Calculated properties

formula  space group  system  functional  remark  result
NaMo6Cl13  P-1  (001) surface, ending in Na over Cl, from the bulk band edges  HSE06 hybrid DFT  -  surface ionization potential (IP) 6.38 eV
In3(PO4)2  I-43d  (100) surface, ending in half a plane of O over P, 2 O, 3 In, 2 O, P, 4 O and P, from the bulk band edges  HSE06 hybrid DFT  -  surface ionization potential (IP) 7.67 eV
Ga2TeSe4  I4/m  (110) surface, ending in half a plane of Te over Se, from the bulk band edges  r2SCAN+rVV10  -  surface ionization potential (IP) 5.38 eV
Mg6Sn2Ge  No. 71  (110) surface plane, outermost layer 3 Mg, subsurface Sn2Ge, from the bulk band edges  r2SCAN meta-GGA  -  surface ionization potential (IP) 3.22 eV
pyrochlore Y2Ti2O7  No. 227  (110) surface plane, outermost layer a half-occupied layer of YTi, subsurface 2 O, from the bulk band edges  HSE06 hybrid DFT  -  surface ionization potential (IP) 7.02 eV
Ba2PbWO6  No. 225  (111) surface plane  r2SCAN meta-GGA  -  surface ionization potential (IP) 3.51 eV
Al4SiC4  P63mc  (11-20) surface, ending in Al4SiC4 over Al4SiC4, from the bulk band edges  r2SCAN meta-GGA  -  surface ionization potential (IP) 4.68 eV
double perovskite Ca2NiWO6  -  (010) surface plane  r2SCAN+U  -  surface ionization potential (IP) 6.49 eV
Bi3PS3  No. 11  (10-1) surface plane, outermost layer S, subsurface S and Bi, from the bulk band edges  HSE06 hybrid DFT  -  surface ionization potential (IP) 5.69 eV
Sc2Se3  -  sheet, two layers, parallel, Se over Se  rev-vdW-DF2  -  ionization potential (IP) 6.39 eV
Zr6O11  No. 25  (100) surface plane, outermost layer Zr2O4 (out of Zr3O6), subsurface Zr3O5, from the bulk band edges  HSE06 hybrid DFT  -  surface ionization potential (IP) 3.12 eV
Ba3Bi2(PO4)4  C2/c  (100) surface  r2SCAN meta-GGA  -  surface ionization potential (IP) 4.84 eV
Li5Ag4CuSc6In4O20  No. 12  (130) surface plane  r2SCAN meta-GGA  -  surface ionization potential (IP) 4.97 eV
SrMgSbF  P4/nmm  (102) surface, ending in MgF over Sb, from the bulk band edges  HSE06 hybrid DFT  -  surface ionization potential (IP) 4.16 eV
beta-Ca3N2  -  (10-11) surface plane, outermost layer Ca, subsurface N, Ca and N, from the bulk band edges  HSE06 hybrid DFT  -  surface ionization potential (IP) 3.38 eV
GeSiO4  P21/c  (001) surface, 4.7 Å film  AM05  -  surface ionization potential (IP) 7.81 eV
Sr2CuGaO3S  No. 129  (100) surface plane, 5.8 Å slab  r2SCAN+D4  -  surface ionization potential (IP) 3.02 eV
LiAuS  No. 70  (010) surface plane, outermost layer S, subsurface a half-occupied layer of Li and 2 Au, from the bulk band edges  r2SCAN meta-GGA  -  surface ionization potential (IP) 5.60 eV
VRuAs  No. 216  (111) surface plane, outermost layer V, subsurface Ru, from the bulk band edges  r2SCAN meta-GGA  -  surface ionization potential (IP) 4.02 eV
BaCo(SeO3)2  No. 62  (101) surface plane, outermost layer Ba, subsurface 2 O, from the bulk band edges  r2SCAN+U  -  surface ionization potential (IP) 5.44 eV
MnPdO4  No. 12  (100) surface plane, outermost layer 2 O, subsurface MnPd, from the bulk band edges  r2SCAN+U+rVV10  -  surface ionization potential (IP) 8.02 eV
cubic Sr2MgWO6  -  (100) surface plane, outermost layer MgWO4, subsurface Sr2O2, from the bulk band edges  HSE06 hybrid DFT  -  surface ionization potential (IP) 6.90 eV
MnMo2F12  No. 2  (011) surface plane, outermost layer F, subsurface F and F, from the bulk band edges  r2SCAN+U+rVV10  -  surface ionization potential (IP) 8.16 eV
HfTi2Ni4Sb4  No. 121  (001) surface plane, outermost layer a half-occupied layer of Ni, subsurface HfSb2, from the bulk band edges  HSE06 hybrid DFT  -  surface ionization potential (IP) 4.78 eV
WO3  No. 57  (100) surface plane, outermost layer a half-occupied layer of O, subsurface W, from the bulk band edges  r2SCAN meta-GGA  -  surface ionization potential (IP) 7.99 eV
NaTb(SO4)2·H2O  P3121  (11-20) surface, ending in 2 H over O (out of 3 O) and 2 O, from the bulk band edges  HSE06 hybrid DFT  4f levels left out  surface ionization potential (IP) 8.39 eV
NaBa2ReO6  No. 225  (110) surface plane, outermost layer 2 O, subsurface NaBa2ReO2, from the bulk band edges  HSE06 hybrid DFT  -  surface ionization potential (IP) 6.56 eV
Zn2Ge3O8  No. 212  (110) surface plane, outermost layer a half-occupied layer of Ge2O4, subsurface 2 O, from the bulk band edges  r2SCAN meta-GGA  -  surface ionization potential (IP) 8.34 eV
brucite Mg(OH)2  No. 164  (0001) surface plane  r2SCAN+rVV10  -  surface ionization potential (IP) 4.73 eV
MnCH3PO3·H2O  No. 62  (100) surface plane  r2SCAN+rVV10  -  surface ionization potential (IP) 4.30 eV
RbMgCrBr6  No. 149  (11-20) surface plane, 13.3 Å slab  DFT (PBEsol)  -  surface ionization potential (IP) 6.17 eV
NbO2  No. 14  (010) surface plane, outermost layer O, subsurface O and Nb, from the bulk band edges  HSE06 hybrid DFT  -  surface ionization potential (IP) 5.58 eV